crystal; space group; method; result
SnF3; R-3; r2SCAN+rVV10; cell volume V (hexagonal axes, Z = 6) 378.5 Å³
Mg2GeHfO6; R3; r2SCAN; cell volume V (hexagonal axes, 30 atoms) 315.5 Å³
Ni6YGe6; P6/mmm; r2SCAN; cell volume V (Z = 1) 177.6 Å³
NbNaS2; P63/mmc; rev-vdW-DF2; "cell volume V (8 atoms) 144.5 Å³; volume per atom 18.06 Å³"
Sc2CuZn; Cmcm; r2SCAN; "cell volume V (Z = 4) 282.9 Å³; volume per atom 17.68 Å³"
RuV2IrO6; R3; PBEsol; cell volume V (hexagonal axes, 30 atoms) 300.4 Å³
Ni2Pt3Fe2; C2/m; r2SCAN; "cell volume V 184.9 Å³; number of formula units Z 2"
NaAsS2; P21/c; PBE+D3; cell volume V (16 atoms) 352.6 Å³